Calculated properties

With HSE06, we obtain for BaLaON in No. 160 a calculated Eg (direct) of 1.95 eV and a calculated SOC-corrected band gap of 1.91 eV.